{"formula": "rutile tantalum dioxide", "xc": "GGA-PBE", "conventional cell volume (Z = 2) [Å³]": 71.81}
{"formula": "AuGeTe", "sg": "P3m1", "xc": "r²SCAN", "conventional cell volume (Z = 1) [Å³]": 68.19}
{"formula": "W8Al3B", "sg": "P422, #89", "xc": "PET-OMat-S (machine-learned potential)", "conventional cell volume (12 atoms) [Å³]": 177.1}
{"formula": "SrAgNbO4", "sg": "Cc", "xc": "r²SCAN", "conventional cell volume [Å³]": 414.1, "number of atoms in the cell": 28}